First-principles data

DFT (r2SCAN) gives K₅OsO₆ (C2/m) a distance to the next valence band of its spin of 1.31 eV.